Simulation summary

rhombohedral Li3CoCr3O8 [R-3m, No. 166] | r2SCAN+U | cell volume (hexagonal axes) 413.1 Å³ | number of atoms in the cell 45
tetragonal BaPbTe [P4/nmm, No. 129] | r2SCAN+rVV10 | cell volume 712.8 Å³ | number of formula units Z 6 | volume per atom 39.60 Å³
MgHg2ZnS4 [R3m] | r2SCAN+rVV10 | cell volume (hexagonal axes) 555.4 Å³ | number of atoms in the cell 24
cubic K2O [Fm-3m, No. 225] | HSE06+D3 | cell volume (12 atoms) 243.0 Å³ | volume per atom 20.25 Å³
orthorhombic AuGe4 [Ccce, No. 68] | DFT-LDA | cell volume 365.0 Å³ | number of formula units Z 4 | volume per atom 18.25 Å³
tetragonal Ba2PtZn3Sn4 [P-4m2, No. 115] | DFT (r2SCAN) | cell volume 253.0 Å³ | number of atoms in the cell 10 | volume per atom 25.30 Å³
orthorhombic BaCaCdS3 [Cmcm, No. 63] | DFT (r2SCAN) | cell volume 625.5 Å³ | number of atoms in the cell 24
orthorhombic KHg2 [Imma, No. 74] | DFT (r2SCAN) | cell volume 381.1 Å³ | number of formula units Z 4
monoclinic Tb2HfN2S2 [P21/c, No. 14] | DFT (r2SCAN) | cell volume 517.2 Å³ | number of formula units Z 4 | volume per atom 18.47 Å³
monoclinic Hg5O4Cl2 [C2/m, No. 12] | r2SCAN+D4 | cell volume 442.6 Å³ | number of formula units Z 2
rhombohedral In2Al5Sb4As3 [R3m, No. 160] | DFT (PBEsol) | cell volume (hexagonal axes, Z = 3) 1172 Å³
monoclinic InGa2AlO6 [Cm, No. 8] | DFT (PBE) | cell volume 234.3 Å³ | number of formula units Z 2
trigonal Pt3Cu2Zn [P-3m1, No. 164] | DFT (r2SCAN) | cell volume (Z = 1) 81.54 Å³
cubic La4ON3 [Pm-3m, No. 221] | DFT (r2SCAN) | cell volume (Z = 1) 145.6 Å³ | volume per atom 18.20 Å³
tetragonal CeCoGeH [P4/nmm, No. 129] | DFT (PBEsol) | cell volume (8 atoms) 113.2 Å³
hexagonal SrNi2In [P63/mmc, No. 194] | DFT (r2SCAN) | cell volume (Z = 2) 174.1 Å³
triclinic Ba3As2O6 [P-1, No. 2] | DFT (r2SCAN) | cell volume (33 atoms) 623.4 Å³
Heusler ZrRu2Sn | DFT (PBEsol) | cell volume 261.4 Å³ | number of formula units Z 4
tetragonal CsNi2Te2 [I4/mmm, No. 139] | DFT (r2SCAN) | cell volume 266.3 Å³ | number of atoms in the cell 10
rhombohedral Sn5SSe3Te [R3m, No. 160] | CHGNet 0.3.0 (machine-learned potential) | cell volume (hexagonal axes) 846.6 Å³ | number of formula units Z 3
KZrVF7 [Pnna] | r2SCAN+U | cell volume 561.6 Å³ | number of formula units Z 4
monoclinic VPb2I6 [C2/m, No. 12] | r2SCAN+rVV10 | cell volume (18 atoms) 711.5 Å³
Li2CdI4 [Cmmm] | DFT (r2SCAN) | cell volume (14 atoms) 445.7 Å³
low cristobalite (SiO2) | revTPSS | cell volume (12 atoms) 184.9 Å³ | volume per atom 15.41 Å³
tetragonal SrFe2As2 [I4/mmm, No. 139] | DFT (r2SCAN) | cell volume (Z = 2) 199.9 Å³
orthorhombic KRbAu2O4 [Amm2, No. 38] | PET-MAD-S 1.6+D3(BJ) (machine-learned potential) | cell volume 319.4 Å³ | number of atoms in the cell 16
trigonal Zr3S2Se4 [P-3m1, No. 164] | optB86b-vdW | cell volume 217.9 Å³ | number of atoms in the cell 9 | volume per atom 24.21 Å³
Re3S4Br [P-1] | DFT (PBE) | cell volume 400.3 Å³ | number of formula units Z 2
rhombohedral Ge7Si [R3, No. 146] | SevenNet-l3i5 (machine-learned potential) | cell volume (hexagonal axes) 513.5 Å³ | number of formula units Z 3
hexagonal CsNbCl3 [P63/mmc, No. 194] | DFT (PBEsol) | cell volume (Z = 2) 265.1 Å³ | volume per atom 26.51 Å³
wadsleyite (Mg2SiO4) [Imma] | PET-OMAD-S (machine-learned potential) | cell volume (56 atoms) 542.5 Å³ | volume per atom 9.688 Å³
Ti2Ge [I4/mcm] | DFT (PBEsol) | cell volume 189.4 Å³ | number of formula units Z 4